Computed values

| Formula | Space group | Functional | D(EF) [per eV per atom] |
|---|---|---|---|
| Na2MnRuO6 | P21/c | r²SCAN+U | 0.34 |
| Zr-Zn compound Zr3Zn2 | P42/mnm, #136 | r2SCAN | 0.99 |
| C14 TiZn2 | - | r2SCAN | 0.47 |
| Mo-Rh-Ir compound MoRhIr6 | P-6m2, #187 | r2SCAN | 0.98 |